First-principles data

DFT-r2SCAN run on cubic ordered Zr0.125Ti0.875N in #225, temp. 300 K finished: wavenumber below which vibrational modes carry 50% of the heat current = 140 cm⁻¹, wavenumber below which vibrational modes carry 90% of the heat current = 180 cm⁻¹
DFT-HSE06 run on weberite-type Ag2ZnAlF7, (001) surface plane, terminated by 4 F, with Ag2Al2 beneath, from the bulk band edges finished: surface electron affinity = 3.63 eV